alpha-As₂Te₃ (space group C2/m) was studied in optB86b-vdW, where its isotropic Poisson's ratio equals 0.217, its elastic constant C11 equals 47.8 GPa, its elastic constant C12 equals 9.8 GPa and its elastic constant C13 equals 11.7 GPa.